{"formula": "HoIrSn", "sg": "P-62m", "xc": "r²SCAN", "superconducting transition temperature for μ* = 0.10 without 4f moments [K]": 4.0, "superconducting transition temperature for μ* = 0.16 without 4f moments [K]": 2.1}